At the r²SCAN+rVV10 level, P-62m Pd2Si(0001) on P-3m1 Sb2Te(0001) shows an ideal work of separation (W$_{sep}$) of 1.18 J m⁻², a shortest distance across the interface of 2.57 angstrom and a ΔΦ (Pd$_2$Si relative to Sb$_2$Te) of 0.33 eV.

At the r²SCAN+rVV10 level, Im-3m Mo(110) on Fm-3m Ir(110) shows an ideal work of separation (W$_{sep}$) of 5.93 J m⁻², a shortest distance across the interface of 2.52 angstrom and a ΔΦ (Mo relative to Ir) of -0.37 eV.

At the r²SCAN+rVV10 level, the rhombohedral NaYS$_2$ (10-14)/trigonal Ba$_3$MgNb$_2$O$_9$ (01-11) interface shows an ideal work of separation (W$_{sep}$) of 1.57 J m⁻², a shortest distance across the interface of 2.41 angstrom and an interface dipole potential of 0.48 eV.

At the r²SCAN+rVV10 level, the cubic Nb (110)/monoclinic ScTaO$_4$ (010) interface (remark: this method failed a lab check: work of separation) shows an ideal work of separation (W$_{sep}$) of 1.95 J m⁻².

According to r²SCAN+rVV10, the Au (111)/TiSi (110) interface has a separation work of 2.43 J m⁻², a work of adhesion (capped at twice the metal surface energy) of 2.43 J m⁻², an angle of contact of 10 ° and an equilibrium interface separation d$_{eq}$ of 1.73 angstrom.

At the r²SCAN+rVV10 level, Pm-3m HoRh(110) on Fm-3m SrTe(100), fit 2 (remark: this method failed a lab check: work of separation) shows an ideal work of separation (W$_{sep}$) of 1.11 J m⁻².

According to r²SCAN+rVV10, Im-3m Nb(110) on Fm-3m CdF2(110), fit 2 (remark: this method failed a lab check: work of separation) has an ideal work of separation (W$_{sep}$) of 2.39 J m⁻².

At the r²SCAN+rVV10 level, Fm-3m Ba2MgWO6(111) on P63/mmc InGaO3(0001) shows an ideal work of separation (W$_{sep}$) of 0.60 J m⁻², a shortest distance across the interface of 1.99 angstrom and an interface dipole potential of 0.04 eV.

According to r²SCAN+rVV10, the tetragonal NiSi$_3$P$_4$ (102)/orthorhombic MgNb$_2$O$_6$ (110) interface, coincidence cell 2 has an ideal work of separation (W$_{sep}$) of 0.803 J m⁻², a shortest distance across the interface of 1.66 angstrom and an interface dipole potential of 1.00 eV.

According to r²SCAN+rVV10, P42/mnm TiO2(100) on Pnma SnS(100) has an ideal work of separation (W$_{sep}$) of 0.341 J m⁻², a shortest distance across the interface of 2.86 angstrom and an interface dipole potential of 0.577 eV.

At the r²SCAN+rVV10 level, the cubic Au (111)/InSe (0001) [P6$_3$/mmc] interface (remark: this method failed a lab check: work of separation) shows an ideal work of separation (W$_{sep}$) of 0.564 J m⁻².

At the r²SCAN+rVV10 level, the hexagonal YSi$_2$ (10-10)/cubic Cu (100) interface, coincidence cell 3 shows an ideal work of separation (W$_{sep}$) of 2.85 J m⁻², a shortest distance across the interface of 2.23 angstrom and a ΔΦ (YSi$_2$ relative to Cu) of 0.0305 eV.

At the r²SCAN+rVV10 level, the orthorhombic Cr$_3$C (010)/tetragonal AlGaAs$_2$ (100) [zincblende (110)] interface (remark: this method failed a lab check: work of separation) shows an ideal work of separation (W$_{sep}$) of 3.33 J m⁻².

According to r²SCAN+rVV10, Pm-3m ScPt3(111) on Fm-3m Mg2Sn(111) (remark: this method failed a lab check: work of separation) has an ideal work of separation (W$_{sep}$) of 2.09 J m⁻².

At the r²SCAN+rVV10 level, P6/mmm MgB2(10-10) on P63mc InN(0001)A (remark: this method failed a lab check: work of separation) shows an ideal work of separation (W$_{sep}$) of 2.82 J m⁻².

According to r²SCAN+rVV10, the hexagonal C (0001)/rhombohedral AgScO$_2$ (0001) interface (remark: this method failed a lab check: work of separation) has an ideal work of separation (W$_{sep}$) of 0.634 J m⁻².